## CsAg2Bi in Pmmn
DFT (LDA) results
cell volume (8 atoms): 253.1 Å³

## MgMnSe2 in P-4m2
DFT-PBEsol results
volume of the unit cell (4 atoms): 101.1 Å³